Simulation summary

crystal  symmetry  method  remark  result
Si2OF6  R-3  r2SCAN meta-GGA  -  mass per unit volume 2.46 g/cm^3; E_compound − E_competing phases 7 meV/atom; cohesive energy 5.26 eV atom⁻¹
Lu2Sc2Ag3Al  P-4m2  DFT (PBEsol)  -  mass per unit volume 8.00 g/cm^3; E_compound − E_competing phases 30 meV/atom; N(EF) 0.67 per eV per atom
amorphous Si55Al45 oxide  -  r2SCAN+rVV10  a learned potential made the glass  mass density ρm 2.572 g/cm^3; Young modulus 87.500 GPa; cation coordination number (mean) 4.164; average bond distance 1.701 Å; formation energy relative to the pure elements -3.027 eV atom⁻¹
GeNbCl6F2  C2/m  r2SCAN+rVV10  -  mass per unit volume 2.79 g/cm^3; E_compound − E_competing phases 17 meV/atom; cohesive energy 3.82 eV atom⁻¹
a-Ta2O5-La2O3 (38 mol% La2O3, balance Ta2O5)  -  r2SCAN+rVV10  a learned potential made the glass  dens. 7.42 g/cm^3
MgZr3C2N2  R-3m  r2SCAN meta-GGA  -  mass per unit volume 5.90 g/cm^3; E_compound − E_competing phases 53 meV/atom; cohesive energy 6.71 eV atom⁻¹; N(EF) 0.09 per eV per atom
NiPtPb2  P-3m1  r2SCAN meta-GGA  -  mass per unit volume 13.55 g/cm^3; E_compound − E_competing phases 38 meV/atom; cohesive energy 4.13 eV atom⁻¹; N(EF) 0.45 per eV per atom
Li3CdTl2  P4/mmm  r2SCAN meta-GGA  -  mass per unit volume 7.65 g/cm^3; E_compound − E_competing phases 11 meV/atom; cohesive energy 1.91 eV atom⁻¹; N(EF) 0.30 per eV per atom